DFT results

compound  symmetry  system  functional  remark  result
orthorhombic TiLu₂O₅  Cmcm, No. 63  -  r²SCAN+rVV10  -  formation energy per atom -3.66 eV per atom
orthorhombic PdS₂  Pnnm, No. 58  -  revTPSS  -  electronic density of states near the Fermi level (within about 0.2 eV) 0.544 states/eV per atom
rhombohedral Zn₁₂AgCu₆  R3̄, No. 148  -  DFT (r2SCAN)  -  ε1 at 633 nm -15; imaginary part of the dielectric function at 633 nm 20
hexagonal Hg₂La  P6/mmm, No. 191  -  r²SCAN+D4  -  calculated density 11.44 g/cm3; energy above the convex hull of competing phases -27 meV per atom; total density of states (TDOS) at EF 0.67 per eV per atom
HfTiAg4  P4/mmm  -  DFT (r2SCAN)  -  C_abs/V of a small sphere in water (400–700 nm) 18 μm²/μm³; C_abs/V of a small sphere in water (700–1350 nm) 4.8 μm²/μm³
tetragonal Au₅Sr₂Ge  I4mm, No. 107  -  DFT (r2SCAN)  -  L* value 80; a* (CIELAB colour) 5; b* coordinate in CIELAB colour space -4; CIELAB chroma C* 6
monoclinic NbTaI₆Br₂  C2, No. 5  [010] axis strained uniaxially by -0.75%  HSE06+D3  -  theoretical min. direct gap 0.898 eV; strain energy 0.447 meV per atom; uniaxial stress σ (positive in tension) -0.511 GPa
film of face-centered cubic gold(111) on rhombohedral RbNdSe₂(0001)  -  -  r²SCAN+rVV10 with HSE06 band edges  this method failed a lab check: a barrier's change between two metals on one substrate; 4f levels left out  n-SBH 2.45 eV; p-SBH 0.0622 eV
Ba2La3Si3O12F  P63/m  -  DFT (r2SCAN)  -  formation energy per atom -3.54 eV per atom
tetragonal Ag₄BaSb₂  P4₂/mnm, No. 136  -  r²SCAN+SOC  -  electronic density of states near the Fermi level (within about 0.4 eV) 0.212 states/eV per atom
rhombohedral CdAg₂Cs₂Cl₆  R3̄m, No. 166  -  r²SCAN+rVV10  -  energy above hull (E_hull) 64 meV per atom; energy of cohesion 3.01 eV per atom; calculated density 4.04 g/cm3
Cs3Y2ThS6  C2/m  -  r²SCAN+rVV10  -  shortest Y–S distance 2.78 Å; shortest Th–S distance 2.81 Å; shortest Cs–S distance 3.44 Å